Compound	Functional	Valence offset (film less substrate) [eV]	Conduction offset (film less substrate) [eV]
ZnRh2O4 (110) [Fd-3m] on InGaAs2 (100) [P-4m2] [zincblende (110)]	r2SCAN+rVV10 with HSE06 band edges	-0.74	1.63